Simulation summary

Q: What does r2SCAN meta-GGA give for a self-trapped electron polaron in brannerite-type MgV2O6 in C2/m?
A: The self-trapping energy is 0.42 eV, the depth of the level below the bottom of the conduction band is 1.15 eV, the lattice distortion energy is 0.73 eV and the hopping barrier is 0.12 eV.